Calculated properties

intermetallic YFe₆Sn₆ [Immm] by r2SCAN → density of states at the Fermi energy 0.38 per eV per atom
AgScSeS [Cm] by r2SCAN → energy above hull (E_hull) 29 meV/atom, cohesion energy 4.44 eV/atom, theoretical density 5.26 g/cc